First-principles data

crystal, space group, system, theory, remark, result, measured
BaMgPd, Pnma, -, DFT-r2SCAN, -, L* 74; colour parameter a* 7; color parameter b* 0.00; C* 7, -
Co3 Nb2 O8, "P-1, no. 2", -, DFT-HSE06, -, calculated energy gap 3.6 eV, -
Al1 Au1 Sc1, "Pnma, no. 62", -, DFT-r2SCAN, -, DOS(E_F) (with SOC) 0.53 per eV per atom, -
rutile-type manganese(II) fluoride, -, -, r2SCAN+rVV10, -, compressional wave velocity v_p 5.76 km s⁻¹; v_T 2.56 km s⁻¹; T_Debye 353 K, "longitudinal speed of sound = 5.738 km/s (rutile, 298 K, isotropic Hill average from single-crystal elastic constants, resonance), transverse speed of sound = 2.841 km/s (rutile, 300 K, Hill average of single-crystal constants, pulse ultrasonic), Debye temperature = 397.6 K (rutile, 298 K, from elastic constants, from Hill average sound velocities at room temperature, resonance)"
Ge2ZrSnO6, Pm, -, DFT-HSE06, -, volume 14 A^3/atom, -
Al1 Pt5 Sc4, "P4/mmm, no. 123", -, DFT-r2SCAN, -, electronic DOS at the Fermi energy 0.42 per eV per atom, -
F5 Mg1 Ni1, "C2/c, no. 15", -, r2SCAN+U shifted to the HSE06 gap, -, photon energy at which the direct absorption coefficient reaches 1 μm⁻¹ 3.61 eV; calculated onset energy in excess of the band gap E_g 0.25 eV; photon energy at which the direct absorption coefficient reaches 10 μm⁻¹ 4.60 eV; coefficient of direct absorption for 589 nm light 0.00 per μm; theoretical maximum power conversion efficiency of a 0.5 μm thick solar cell from direct absorption 0.8 %, -
As1 Ga1 O6 Sn1, "P-31c, no. 163", 600 K, DFT-r2SCAN, -, lattice thermal conductivity along the a axis 9.9 W m⁻¹ K⁻¹; lattice contribution to the b-axis thermal conductivity 9.9 W m⁻¹ K⁻¹; phonon thermal conductivity parallel to c 10 W m⁻¹ K⁻¹, -
Se5 Sr4 Y1, "I4/m, no. 87", -, r2SCAN+rVV10, -, width of the photon-energy range with hyperbolic dispersion 0.00 eV; average interband contribution to Im(ε) in the 800–2500 nm range 1.1, -
Ag3 In1 Te4 Zr1, "P-43m, no. 215", -, r2SCAN+rVV10 shifted to the HSE06 gap, -, coefficient of direct absorption for 589 nm light 3.9 per μm; theoretical maximum power conversion efficiency of a 0.5 μm thick solar cell from direct absorption 23.3 %, -
Sc3HfSb4, Cmmm, -, r2SCAN+rVV10, "metallic, and in good metals electrons carry most of the heat", "B/G 1.71; longitudinal wave speed c_L 4.61 km s⁻¹; shear sound velocity 2.64 km s⁻¹; average elastic wave velocity v_m 2.94 km s⁻¹; T_Debye 300 K; κ_L,min 0.65 W m⁻¹ K⁻¹", -
SbSiTe3, R-3, -, r2SCAN+rVV10, -, bulk modulus B_0 24 GPa, -